[r2SCAN meta-GGA] orthorhombic HfVGa (space group Imma, no. 74): energy above hull (E_hull) = 39 meV/atom, cohesive energy Ec = 5.03 eV atom⁻¹, density of states at the Fermi energy = 0.58 per eV per atom, band value of the electronic specific heat coefficient = 4.11 mJ/(mol K²), ρ = 9.81 g/cm3, formation energy with SOC = -0.404 eV atom⁻¹
[r2SCAN meta-GGA] orthorhombic Mg₂ZnGa₅ (space group Pbam, no. 55): energy above hull (E_hull) = 78 meV/atom, cohesive energy Ec = 2.43 eV atom⁻¹, density of states at the Fermi energy = 0.32 per eV per atom, band value of the electronic specific heat coefficient = 6.16 mJ/(mol K²), ρ = 5.55 g/cm3
[r2SCAN meta-GGA] Rb2YbNb2O7 (space group I4/mmm): energy above hull (E_hull) = 24 meV/atom, cohesive energy Ec = 5.85 eV atom⁻¹, density of states at the Fermi energy = 0.46 per eV per atom, band value of the electronic specific heat coefficient = 13.1 mJ/(mol K²), ρ = 5.99 g/cm3, formation energy with SOC = -2.826 eV atom⁻¹
[r2SCAN meta-GGA] rhombohedral CaMgCu₁₇ (space group R3m, no. 160): energy above hull (E_hull) = 41 meV/atom, cohesive energy Ec = 3.70 eV atom⁻¹, density of states at the Fermi energy = 0.31 per eV per atom, band value of the electronic specific heat coefficient = 14.1 mJ/(mol K²), ρ = 7.60 g/cm3
[r2SCAN meta-GGA] tetragonal Cr₃Rh₄Si (space group I4/mmm, no. 139): energy above hull (E_hull) = 0.0 meV/atom, cohesive energy Ec = 4.99 eV atom⁻¹, density of states at the Fermi energy = 0.71 per eV per atom, band value of the electronic specific heat coefficient = 13.36 mJ/(mol K²), ρ = 9.24 g/cm3
[r2SCAN meta-GGA] cubic YScIrCu (space group F4̄3m, no. 216): energy above hull (E_hull) = 58 meV/atom, cohesive energy Ec = 5.42 eV atom⁻¹, density of states at the Fermi energy = 0.57 per eV per atom, band value of the electronic specific heat coefficient = 5.40 mJ/(mol K²), ρ = 8.73 g/cm3, formation energy with SOC = -0.623 eV atom⁻¹
[r2SCAN meta-GGA] tetragonal TiNb₄Rh₅ (space group P4/mmm, no. 123): energy above hull (E_hull) = 23 meV/atom, cohesive energy Ec = 6.29 eV atom⁻¹, density of states at the Fermi energy = 0.73 per eV per atom, band value of the electronic specific heat coefficient = 17.3 mJ/(mol K²), ρ = 10.04 g/cm3
[r2SCAN meta-GGA] monoclinic RhPt₅B₃ (space group C2/m, no. 12): energy above hull (E_hull) = 67 meV/atom, cohesive energy Ec = 6.07 eV atom⁻¹, density of states at the Fermi energy = 0.23 per eV per atom, band value of the electronic specific heat coefficient = 4.86 mJ/(mol K²), ρ = 15.59 g/cm3, formation energy with SOC = -0.211 eV atom⁻¹
[r2SCAN meta-GGA] tetragonal LaNbGe (space group I4/mmm, no. 139): energy above hull (E_hull) = 74 meV/atom, cohesive energy Ec = 5.37 eV atom⁻¹, density of states at the Fermi energy = 0.58 per eV per atom, band value of the electronic specific heat coefficient = 4.08 mJ/(mol K²), ρ = 7.11 g/cm3
[r2SCAN meta-GGA] tetragonal Sc₂IrAl₈ (space group P4/mmm, no. 123): energy above hull (E_hull) = 7 meV/atom, cohesive energy Ec = 4.60 eV atom⁻¹, density of states at the Fermi energy = 0.30 per eV per atom, band value of the electronic specific heat coefficient = 7.7 mJ/(mol K²), ρ = 4.40 g/cm3, formation energy with SOC = -0.607 eV atom⁻¹
[r2SCAN meta-GGA] Ba3Ag4Zn4 (space group Immm): energy above hull (E_hull) = 50 meV/atom, cohesive energy Ec = 2.36 eV atom⁻¹, density of states at the Fermi energy = 0.58 per eV per atom, band value of the electronic specific heat coefficient = 15.1 mJ/(mol K²), ρ = 6.30 g/cm3
[r2SCAN meta-GGA] orthorhombic Sc₂HfAu₃ (space group Cmmm, no. 65): energy above hull (E_hull) = 60 meV/atom, cohesive energy Ec = 4.82 eV atom⁻¹, density of states at the Fermi energy = 0.78 per eV per atom, band value of the electronic specific heat coefficient = 10.98 mJ/(mol K²), ρ = 12.24 g/cm3, formation energy with SOC = -0.742 eV atom⁻¹